Computed values

According to DFT-r2SCAN, GdCo2 (Fd-3m) has a hydrogen-induced volume expansion per H atom of 3.0 Å3.